DFT results

formula, symmetry, method, volume of the unit cell [Å³], number of atoms in the cell, volume per atom [Å³]
Ag2PdO2, Immm, PBEsol, 132.7, 10, 13.27